First-principles data

La<sub>2</sub>FeScO<sub>6</sub> in P4/mmm by PET-OMat-S (machine-learned potential) -> volume of the unit cell 129.0 Å³, number of atoms in the cell 10
CaYGeH in P-6m2 by PET-OMAD-S (machine-learned potential) -> volume of the unit cell (4 atoms) 86.10 Å³
MgRh<sub>4</sub>Al<sub>3</sub> in Cmmm by PBEsol -> volume of the unit cell (Z = 2) 214.6 Å³
Zn<sub>4</sub>HgO<sub>5</sub> in C2/m by PBEsol -> volume of the unit cell 216.6 Å³, number of formula units Z 2
Sr<sub>3</sub>SnOS<sub>4</sub> in R3c by r²SCAN -> volume of the unit cell (hexagonal axes, 216 atoms) 5257 Å³
Ga4Al2AsSb5 in C2 by r²SCAN -> volume of the unit cell (Z = 2) 670.6 Å³
CuInBr<sub>4</sub> in P2/m by PET-OMAD-S+D3(BJ) (machine-learned potential) -> volume of the unit cell (Z = 1) 145.5 Å³, volume per atom 24.25 Å³
Co<sub>2</sub>PaReO<sub>8</sub> in Cmmm by r²SCAN+U -> volume of the unit cell 284.2 Å³, number of formula units Z 2, volume per atom 11.84 Å³
HfNbCN in P3m1 by PET-MAD-S 1.6 (machine-learned potential) -> volume of the unit cell 45.74 Å³, number of formula units Z 1
WCr<sub>2</sub>PtP in P4/mmm by PBEsol -> volume of the unit cell 75.71 Å³, number of atoms in the cell 5, volume per atom 15.14 Å³
CuAlSeTe in I2<sub>1</sub>2<sub>1</sub>2<sub>1</sub> by PET-OMAD-S (machine-learned potential) -> volume of the unit cell 384.6 Å³, number of formula units Z 4, volume per atom 24.04 Å³
Li4GeS3O in Cmc21 by SevenNet-0+D3(BJ) (machine-learned potential) -> volume of the unit cell 567.0 Å³, number of formula units Z 4